MoNbO$_{5}$ [Pmma] (on the lattice of IrMoO5) was studied in PBEsol+DMFT, where its coefficient of the T-linear term in the electronic heat capacity equals 7.098 mJ/(mol K²).
Co4GeB [Pnma] was studied in r²SCAN, where its ΔE$_{hull}$ equals 83 meV atom⁻¹, its atomization energy per atom equals 4.88 eV atom⁻¹, its density of states at the Fermi level equals 0.49 per eV per atom, its γ$_{bare}$ equals 6.96 mJ/(mol K²) and its crystallographic density D$_{x}$ equals 8.60 g/cm3.
Cu$_{2}$Mg$_{2}$P$_{4}$Sr$_{3}$ [P$\bar{3}$m1] was studied in r²SCAN, where its isochoric molar heat capacity at 50 K equals 66 J/(mol K), its isochoric molar heat capacity at 100 K equals 157 J/(mol K), its isochoric molar heat capacity at 200 K equals 231 J/(mol K), its isochoric molar heat capacity at 298 K equals 253 J/(mol K), its isochoric molar heat capacity at 600 K equals 268 J/(mol K) and its isochoric molar heat capacity at 1000 K equals 273 J/(mol K).
Within r²SCAN, ZrTi2Al3 [Cmmm] is found to have a ΔE$_{hull}$ of 21 meV atom⁻¹, an atomization energy per atom of 4.76 eV atom⁻¹, a density of states at the Fermi level of 0.48 per eV per atom, a γ$_{bare}$ of 6.78 mJ/(mol K²) and a crystallographic density D$_{x}$ of 4.30 g/cm3.